Calculations on RbFr4P4 in Cm, no. 8 with DFT-HSE06 yield a theoretical smallest direct gap of 0.84 eV.